Zr3Pd2PtIn3 (P-62m, #189), (11-20) facet, top layer 2 In, then Pd2Pt by r²SCAN → vacuum work function 4.13 eV
MgInGaS4 (I-4, #82) by r²SCAN → root-mean-square displacement of Mg along one axis at 298 K 0.115 Å, root-mean-square displacement of In along one axis at 298 K 0.109 Å, root-mean-square displacement of Ga along one axis at 298 K 0.101 Å, root-mean-square displacement of S along one axis at 298 K 0.107 Å